Calculated properties

With r2SCAN, we obtain for La3Ni2Si3 (Cmcm, orthorhombic) an interband ε2 (3 eV) of 12 and an interband ε2 (5 eV) of 9.6.
With r²SCAN+rVV10, we obtain for K4Ce3TiS8 (R-3m) an electron density of states mass of 1.8 m_e, an effective density of conduction states at 300 K of 5.9e+19 per cm³, a distance to the next conduction band of its spin of 0.00 eV, a distance to the conduction bottom of the other spin of 0.42 eV, a hole density of states mass of 18 m_e and an effective density of valence states at 300 K of 1.9e+21 per cm³.